First-principles data

Hf1 Se3 in No. 11 by HSE06+D3(BJ) -> volume of the conventional unit cell (8 atoms) 178.3 Å³
ordered AgGaSe1.5S0.5 in No. 5 by HSE06 -> cell volume 387.7 Å³, number of atoms in the cell 16
tetragonal NaTaO3 by MACE-MPA-0 (machine-learned potential) -> conventional cell volume (Z = 2) 123.0 Å³
KTlSe2 in I4/mcm by HSE06 -> volume of the conventional unit cell (16 atoms) 481.3 Å³, volume per atom 30.08 Å³
O6 Pb1 Sn2 Zr1 in No. 225 by r2SCAN -> volume of the unit cell 585.9 Å³, number of atoms in the cell 40, volume per atom 14.65 Å³
O4 Se1 Te1 in No. 46 by r2SCANh -> cell volume (24 atoms) 375.8 Å³, volume per atom 15.66 Å³
Hf3 Nb1 Si8 Ti4 in No. 25 by PET-OMat-S (machine-learned potential) -> cell volume (16 atoms) 257.6 Å³
Y3GaAlSb5 in R3m by HSE06 -> volume of the unit cell (hexagonal axes, 30 atoms) 1092 Å³